Formula & Symmetry & Method & Distance to the next valence band [eV] \\
\hline
rhombohedral RhBa8As3Cl4 & R-3m, rhombohedral & r²SCAN+rVV10 & 0.00 \\
triclinic Bi2K4O5 & P-1, triclinic & r²SCAN & 0.01 \\